Computed values

Q: What does DFT-PBEsol give for Ni6Zn2B [Fm-3m]?
A: The total magnetic moment is 0.00 μB per formula unit.

Task: estimate the DFT-r2SCAN result for CuH$_2$Pd$_3$ [R$\bar{3}$m, No. 166].
Answer: total magnetic moment 0.00 μB per formula unit